Rb$_2$Zn$_2$OS$_2$ (No. 12) was studied in r2SCAN shifted to the HSE06 gap, where its n(589 nm) at 43° from the a axis equals 2.01, its refractive index (589 nm, 11° from c) equals 2.05 and its refractive index n$_b$ at 589 nm equals 2.13.
A Sn-for-In substitution (SnIn) in InAl$_2$P$_3$ (No. 9) was studied in r2SCAN with HSE06 band edges (remark: further charges may be stable), where its unpaired electron count at charge +1 equals 0.00 and its unpaired electron count at charge 0 equals 1.